DFT results

formula & symmetry & functional & result \\
\hline
TiVN & P3m1, trigonal & PBEsol & volume of the conventional unit cell (3 atoms) 33.25 Å³ \\
Cr3Si-type Ti3Pt & - & MS-B86bl & volume of the conventional unit cell (Z = 2) 127.1 Å³; volume per atom 15.89 Å³ \\
Cu4GeO4 & I41/a, tetragonal & r2SCAN+U & volume of the conventional unit cell (36 atoms) 500.8 Å³ \\
B2 KCl & Pm-3m & PBEsol+D3 & volume of the conventional unit cell 50.67 Å³; number of atoms in the cell 2 \\
CuIrSnS4 & Imma & PBEsol & volume of the conventional unit cell 515.3 Å³; number of formula units Z 4 \\
ordered In0.125Ga0.875Sb & F-43m, cubic & r2SCAN+rVV10 & volume of the conventional unit cell 1869 Å³; number of atoms in the cell 64 \\
Al3InGa2As6 & P1, triclinic & r2SCAN & volume of the conventional unit cell 284.1 Å³; number of atoms in the cell 12 \\
BaNa2HfSe3S & Cm, monoclinic & PBEsol & volume of the conventional unit cell 424.7 Å³; number of formula units Z 2 \\
β-NbPt3 & - & optB88-vdW & volume of the conventional unit cell (16 atoms) 256.0 Å³ \\
InAlN2 & P3m1 & OFR2 & volume of the conventional unit cell 51.82 Å³; number of formula units Z 1 \\
HPTeO5 & P-1 & r2SCAN & volume of the conventional unit cell 205.3 Å³; number of atoms in the cell 16; volume per atom 12.83 Å³ \\
sphalerite-type CdTe & - & revPBE+D3(BJ) & volume of the conventional unit cell (Z = 4) 273.2 Å³ \\